Q: What does r2SCAN meta-GGA give for Bi2Mn6P (space group P-62m, hexagonal) (remark: another spin order may be lower)?
A: The net moment is 21.04 μB/formula unit.

Q: What does DFT (PBEsol) give for Sc2CoSi2 (space group C2/m)?
A: The net magnetic moment is 0.00 μB/formula unit.

Task: estimate the r2SCAN meta-GGA result for Cl4Cu2Mn (space group I-4, tetragonal) (remark: other calculations of this phase find no net moment).
Answer: net magnetic moment per formula unit 5.00 μB

Q: What does r2SCAN meta-GGA give for CrFeO4 (space group Cmcm, orthorhombic)?
A: The net moment is 4.00 μB per formula unit.

Task: estimate the HSE06 hybrid DFT result for Na7Lu7Cd2O16 (space group P222).
Answer: magnetic moment 0.00 μB per formula unit

Q: What does r2SCAN meta-GGA give for C2Zr3 (space group C2/m, monoclinic)?
A: The magnetic moment is 0.00 μB/formula unit.

Q: What does r2SCAN meta-GGA give for Co5Mn24 (space group P1, triclinic)?
A: The net magnetic moment is 0.00 μB/formula unit.

Task: estimate the r2SCAN meta-GGA result for Fe13Si3 (space group Pm-3m).
Answer: magnetic moment 31.18 μB/formula unit

Task: estimate the r2SCAN meta-GGA result for GeSi7 (space group P-43m, cubic).
Answer: magnetic moment 0.00 μB/formula unit

Q: What does SCAN+rVV10 give for MnRu2Sn (space group P4/mmm, tetragonal) (remark: other calculations of this phase find no net moment)?
A: The net moment is 3.32 μB/formula unit.

Task: estimate the HSE06 hybrid DFT result for Co3Ga (space group I4/mmm, tetragonal).
Answer: magnetic moment 4.87 μB per formula unit

Q: What does vdW-DF-C09 give for CsFeLaO6Ta (space group F-43m, cubic) (remark: another spin order may be lower)?
A: The net moment per formula unit is 4.9 μB.

Q: What does r2SCAN meta-GGA give for Hf3CrCo8 (space group R3m)?
A: The magnetic moment is 13.44 μB/formula unit.

Q: What does r2SCAN meta-GGA give for Mn5TaV4 (space group I4/mmm, tetragonal)?
A: The total magnetic moment per formula unit is 1.81 μB.

Q: What does r2SCAN meta-GGA give for La2CoSi3 (space group Fmmm)?
A: The magnetic moment is 0.00 μB per formula unit.

Task: estimate the r2SCAN+U result for Ag11O36V12 (space group C2, monoclinic) (remark: the magnetic order is undecided).
Answer: net magnetic moment per formula unit 0.92 μB